We ran r2SCAN+rVV10 on the (10-10) surface of wurtzite CdSe (P63mc) (ending in CdSe over CdSe) and found that its surface energy per unit area is 0.4 J/m^2.

We ran DFT (r2SCAN) on Y2PdCu (P21/m) and found that its position of the reflectivity dip is 400 nm and its reflectivity at the dip wavelength is 37 %.

We ran hybrid DFT (HSE06) on a complex of C on the Si site and C on the Si site in β-SiC and found that its complex binding energy (> 0 is attractive) for Fermi level at the valence band maximum is 0.41 eV, its complex binding energy (> 0 is attractive) for Fermi level in the middle of the gap is -0.06 eV, its complex binding energy (> 0 is attractive) for Fermi level at the conduction band minimum is -0.06 eV and its complex binding energy (> 0 is attractive) for neutral pair from neutral constituents is -0.06 eV.

When Cd2LaPt (Cmcm) is calculated with BEEF-vdW, the formation energy is -0.7 eV per atom.